Computed values

According to rev-vdW-DF2, MgSn3O4 (No. 123) has a cell volume V (8 atoms) of 132.9 Å³.

According to DFT-r2SCAN, Cs2AgInCl6 double perovskite (Fm-3m) has a cell volume V (Z = 4) of 1164 Å³.

According to PET-MAD-S 1.6 (machine-learned potential), VTa2NbC4 (No. 166) has a cell volume V (hexagonal axes) of 254.9 Å³ and a number of atoms in the cell of 24.

At the DFT-r2SCAN level, SrMg2Ag4 (No. 139) shows a cell volume V of 297.8 Å³ and a number of atoms in the cell of 14.

According to DFT-PBE, SrPtAl4Si2 (No. 123) has a cell volume V of 151.4 Å³ and a number of atoms in the cell of 8.

At the r²SCAN+rVV10 level, HfSe2S (P21/m) shows a cell volume V of 178.3 Å³ and a number of atoms in the cell of 8.

At the DFT-r2SCAN level, MgNi3N (Pm-3m) shows a cell volume V (5 atoms) of 53.90 Å³ and a volume per atom of 10.78 Å³.

At the DFT-r2SCAN level, Cu4CdHgSn2Se4Te4 (No. 38) shows a cell volume V of 877.4 Å³ and a number of formula units Z of 2.

According to DFT-r2SCAN, Ti3SnC (No. 221) has a cell volume V (5 atoms) of 75.67 Å³.

At the DFT-PBE level, YMnAs2 (P4/nmm) shows a cell volume V (8 atoms) of 148.6 Å³.

According to DFT-r2SCAN, Sr2SiS4 (P21) has a cell volume V of 346.5 Å³, a number of formula units Z of 2 and a volume per atom of 24.75 Å³.

At the DFT-PBEsol level, BaZn2Sb2 (No. 62) shows a cell volume V of 536.4 Å³ and a number of atoms in the cell of 20.

According to DFT-r2SCAN, W2RuIr5 (No. 38) has a cell volume V (16 atoms) of 229.6 Å³.

At the DFT-r2SCAN level, magnesium metatitanate (No. 12) shows a cell volume V of 229.4 Å³, a number of atoms in the cell of 20 and a volume per atom of 11.47 Å³.

According to DFT-r2SCAN, V3GeN (No. 63) has a cell volume V (20 atoms) of 235.1 Å³ and a volume per atom of 11.75 Å³.

At the DFT-r2SCAN level, Mg3PdGa12 (P4/mmm) shows a cell volume V (Z = 1) of 277.1 Å³.

At the DFT-r2SCAN level, MnV3N4 (No. 221) shows a cell volume V of 71.92 Å³, a number of atoms in the cell of 8 and a volume per atom of 8.990 Å³.

At the HSEsol level, LaYC4 (No. 65) shows a cell volume V (Z = 2) of 181.5 Å³ and a volume per atom of 15.12 Å³.

At the optPBE-vdW level, PdAl2 (No. 189) shows a cell volume V (9 atoms) of 140.9 Å³.

At the DFT-r2SCAN level, Y2NiAl4Ge2 (No. 139) shows a cell volume V (18 atoms) of 329.6 Å³ and a volume per atom of 18.31 Å³.

According to PBE0, helvite (Be3Mn4Si3O12S) has a cell volume V (46 atoms) of 567.6 Å³.

At the r²SCAN+SOC level, Tl2PdHgF6 (C2/m) shows a cell volume V (Z = 2) of 349.4 Å³ and a volume per atom of 17.47 Å³.

According to DFT-r2SCAN, AgCuHgHfS4 (I-4) has a cell volume V (Z = 2) of 363.6 Å³.

At the SevenNet-0+D3(BJ) (machine-learned potential) level, Zn4Se2TeS (No. 6) shows a cell volume V of 185.8 Å³ and a number of formula units Z of 1.